We ran HSE06 on Ca₄SnGeS₆ (space group C2/m, monoclinic) and found that its calculated smallest direct gap is 2.125 eV and its hole mass (harmonic mean over directions) is 0.366 m_e. When Th₂NAsO (space group P3m1, trigonal) is calculated with HISS, the calculated smallest direct gap is 1.971 eV. We ran HSE06 on CdHfN₂ (space group I4₁/amd, tetragonal) and found that its calculated smallest direct gap is 2.774 eV and its median energy of the optical transitions is 6.266 eV. When barium ruthenate (BaRuO₃) (space group P2₁/m, monoclinic) (using the SrRuO₃ cell parameters) is calculated with PBEsol, the calculated smallest direct gap is 0.720 eV.